{"compound": "a-Al–O (40 at.% Al and 60 at.% O)", "system": "Se replacing Al", "method": "HSE06", "remark": "this method failed its lab check; a learned potential made the glass", "standard deviation over sites of the transition level above valence band (+3/+2) [eV]": 0.62, "standard deviation over sites of the transition level above valence band (+2/+1) [eV]": 0.21, "standard deviation over sites of the transition level above valence band (+1/0) [eV]": 0.59, "standard deviation over sites of the transition level above valence band (+3/+1) [eV]": 0.38}